When cubic BaMg2F6 in No. 225 is calculated with DFT (r2SCAN), the ε∞ is 2.11.
When monoclinic KLaPdO3 in No. 12 is calculated with DFT (r2SCAN), the ε∞ is 5.18.
We ran DFT (r2SCAN) on alpha-PtO2 in No. 164 and found that its ε∞ is 7.96.
When zircon-type TaBO4 is calculated with hybrid DFT (HSE06), the ε∞ is 4.47, the min ω_opt(Γ) is 169 cm⁻¹ and the highest zone-centre vibrational frequency including the LO shift is 1195 cm⁻¹.
When hexagonal LuGeF7 in No. 176 is calculated with DFT (r2SCAN), the ε∞ is 2.19, the min ω_opt(Γ) is 55 cm⁻¹ and the highest zone-centre vibrational frequency including the LO shift is 706 cm⁻¹.
When tetragonal Ho2Ge2O7 is calculated with DFT (r2SCAN), the ε∞ is 3.50, the min ω_opt(Γ) is 57 cm⁻¹, the highest zone-centre vibrational frequency including the LO shift is 902 cm⁻¹ and the average frequency ω_avg of the polar lattice vibrations is 202 cm⁻¹.
When tetragonal NaSi2BO6 in No. 96 is calculated with DFT (r2SCAN), the ε∞ is 2.38, the frequency of the lowest-lying optical mode is -72 cm⁻¹ and the highest zone-centre vibrational frequency including the LO shift is 1231 cm⁻¹.
We ran DFT (r2SCAN) on cubic TlAgTe in No. 216 and found that its ε∞ is 19.02, its min ω_opt(Γ) is 61 cm⁻¹, its highest zone-centre vibrational frequency including the LO shift is 94 cm⁻¹, its average Tl BEC is 2.36 e and its maximum refractive index n over all polarization directions is 4.36.
When rhombohedral CuPaCl6 in No. 148 is calculated with DFT (PBEsol), the ε∞ is 5.67, the min ω_opt(Γ) is 64 cm⁻¹, the highest zone-centre vibrational frequency including the LO shift is 333 cm⁻¹ and the Cu vibrational wavenumber (in phase with its own images) is 78 cm⁻¹.
We ran DFT (r2SCAN) on monoclinic NbO2(ClO2) in No. 5 and found that its ε∞ is 4.21.
We ran DFT (r2SCAN) on monazite LaPO4 and found that its ε∞ is 3.34, its min ω_opt(Γ) is 87 cm⁻¹ and its highest zone-centre vibrational frequency including the LO shift is 1162 cm⁻¹.
When orthorhombic SrCuScS3 in No. 63 is calculated with DFT (r2SCAN), the ε∞ is 6.83, the min ω_opt(Γ) is 69 cm⁻¹ and the highest zone-centre vibrational frequency including the LO shift is 345 cm⁻¹.
We ran DFT (r2SCAN) on NaBa4Bi3O12 in Im-3m and found that its ε∞ is 4.65, its min ω_opt(Γ) is -79 cm⁻¹ and its highest zone-centre vibrational frequency including the LO shift is 681 cm⁻¹.
When Si2O(PO4)2 in C2/m is calculated with DFT (r2SCAN), the ε∞ is 2.22, the frequency of the lowest-lying optical mode is 40 cm⁻¹, the highest zone-centre vibrational frequency including the LO shift is 1303 cm⁻¹ and the Pekar factor 1/ε∞ − 1/ε_0 is 0.255.
When tetragonal PbGa2S4 in No. 79 is calculated with DFT (r2SCAN), the ε∞ is 6.92.
We ran DFT (r2SCAN) on cubic Ba2YNbO6 in No. 225 and found that its ε∞ is 4.43, its min ω_opt(Γ) is -79 cm⁻¹ and its highest zone-centre vibrational frequency including the LO shift is 808 cm⁻¹.
When rhombohedral AgVO3 in No. 161 is calculated with DFT (r2SCAN), the ε∞ is 6.94, the min ω_opt(Γ) is 80 cm⁻¹, the highest zone-centre vibrational frequency including the LO shift is 886 cm⁻¹ and the average frequency ω_avg of the polar lattice vibrations is 195 cm⁻¹.
We ran HSE06+D3 on monoclinic TeSeO4 in No. 4 and found that its ε∞ is 4.45, its min ω_opt(Γ) is 37 cm⁻¹, its highest zone-centre vibrational frequency including the LO shift is 973 cm⁻¹ and its minimum eigenvalue of the static dielectric tensor is 19.66.
When orthorhombic TiPN3 in No. 38 is calculated with DFT (r2SCAN), the ε∞ is 6.73, the min ω_opt(Γ) is 78 cm⁻¹ and the highest zone-centre vibrational frequency including the LO shift is 1173 cm⁻¹.
When tetragonal NaBrCl4 in No. 127 is calculated with DFT (r2SCAN), the ε∞ is 3.71, the frequency of the lowest-lying optical mode is 22 cm⁻¹, the highest zone-centre vibrational frequency including the LO shift is 329 cm⁻¹ and the Na vibrational wavenumber (in phase with its own images) is 89 cm⁻¹.
When monoclinic Rb3Lu2(PO4)3 in No. 15 is calculated with DFT (r2SCAN), the ε∞ is 2.70, the min ω_opt(Γ) is 26 cm⁻¹ and the highest zone-centre vibrational frequency including the LO shift is 1145 cm⁻¹.
We ran DFT (r2SCAN) on tetragonal Tl2SrI4 in No. 139 and found that its ε∞ is 4.87.
We ran hybrid DFT (HSE06) on MgTa2O6 in P42/mnm and found that its ε∞ is 4.36, its min ω_opt(Γ) is 28 cm⁻¹ and its highest zone-centre vibrational frequency including the LO shift is 903 cm⁻¹.
We ran DFT (r2SCAN) on tetragonal CsPdPSe4 in No. 140 and found that its ε∞ is 4.56.
When monoclinic NaAuS2 in No. 12 is calculated with DFT (r2SCAN), the ε∞ is 6.94, the min ω_opt(Γ) is 100 cm⁻¹ and the highest zone-centre vibrational frequency including the LO shift is 358 cm⁻¹.
We ran DFT (r2SCAN) on TiS3 in P21/m and found that its ε∞ is 9.12, its frequency of the lowest-lying optical mode is 82 cm⁻¹, its highest zone-centre vibrational frequency including the LO shift is 573 cm⁻¹, its maximum refractive index n over all polarization directions is 3.51 and its max. principal BEC of Ti is 5.75 e.
We ran DFT (r2SCAN) on hexagonal RbTh2PdAs3 in No. 187 and found that its ε∞ is 12.42.
When monoclinic Sr2GaGeP in No. 11 is calculated with DFT (r2SCAN), the ε∞ is 13.43.
When BiMoSbO6 in Pca21 is calculated with DFT (r2SCAN), the ε∞ is 5.56, the min ω_opt(Γ) is 41 cm⁻¹, the highest zone-centre vibrational frequency including the LO shift is 965 cm⁻¹ and the average frequency ω_avg of the polar lattice vibrations is 84 cm⁻¹.
When monoclinic VO2F in No. 4 is calculated with DFT (r2SCAN), the ε∞ is 4.60.
We ran DFT (r2SCAN) on orthorhombic TlAuSe in No. 63 and found that its ε∞ is 9.98.
When monoclinic PbCuScS3 in No. 11 is calculated with DFT (r2SCAN), the ε∞ is 9.36, the min ω_opt(Γ) is 26 cm⁻¹ and the highest zone-centre vibrational frequency including the LO shift is 343 cm⁻¹.